DFT results

orthorhombic SrYCuTe3 [Pnma, No. 62]
functional: r²SCAN+rVV10 shifted to the HSE06 gap
n∞: 2.84
electronic dielectric constant: 8.08
589 nm refractive index: 3.27
long-wavelength birefringence: 0.063
birefringence value (Δn) at λ = 589 nm: 0.042
direct optical absorption onset E_onset at 1 μm⁻¹: 1.86 eV

monoclinic HfO2 [P21/c, No. 14], Cu at an interstitial site (Cu_i)
functional: r²SCAN with HSE06 band edges
remark: further charges may be stable
number of unpaired electrons per defect of charge +3: 0.00
number of unpaired electrons per defect of charge +2: 1
number of unpaired electrons per defect of charge +1: 0.00
number of unpaired electrons per defect of charge -1: 0.00

tetragonal ordered In0.5Al0.5N [I-42d, No. 122]
functional: r²SCAN with HSE06 band edges
p-type pinning level above the valence band edge: 0.25 eV
n-type Fermi-level limit below the conduction band edge: -1.59 eV

nickel arsenide (10-10) [P63/mmc] deposited on silver aluminum sulfide (101) [I-42d]
functional: r²SCAN+rVV10
minimum distance across the interface d_min: 2.27 Å
interface dipole: -0.26 eV